* Fm-3m Cs2TeCl6(110) on I-42d CuGaS2(110): r2SCAN+rVV10 ideal work of separation 0.302 J m⁻², d_min (film–substrate) 2.41 Å, interfacial dipole -1.06 eV
* LiInO2 [No. 156]: GGA-PBEsol electron band mass 0.33 m_e
* CaAlTaO5 [No. 15], vacant O site (Va(O)), 8f (0.19, 0.44, 0.91): DD-RSH-CAM (remark: further charges may be stable) (2+/0) transition level above the valence band 5.33 eV, (2+/0) transition level below the conduction band 1.94 eV, (0/1-) acceptor level above the valence band 6.20 eV, (0/1-) acceptor level below the conduction band 1.07 eV
* La5Pd2O12 [No. 12]: r2SCAN meta-GGA Pd magnetic moment 0.13 μB
* ScNi2 [No. 227], (100)-oriented surface, outermost layer a half-occupied layer of Ni, subsurface Sc: r2SCAN meta-GGA tensile surface stress τ averaged over in-plane directions 2.0 N/m
* Ba2AgAuO4 [C2/m]: HSE06 hybrid DFT (remark: doubtful) electron band mass 0.55 m_e
* SrBiAsO6 [P312], -2.4% biaxial strain in the (0001) plane: HSE06 hybrid DFT frequency of the lowest Γ-point optical mode (negative values denote imaginary frequencies) 114.4 cm^-1
* Ti4NiPt3Ge4 [No. 215]: GGA-PBEsol longitudinal acoustic velocity (polycrystalline average) 5.257 km s⁻¹, transverse sound velocity vt of the polycrystalline aggregate 2.736 km s⁻¹, ΘD (elastic) 357.1 K